Simulation summary

According to r2SCAN+U+rVV10, MnGdCl6 (C2, no. 5) has a ⟨q_Bader⟩(Gd) of 2.10 e, a ⟨q_Bader⟩(Mn) of 1.61 e and a ⟨q_Bader⟩(Cl) of -0.62 e.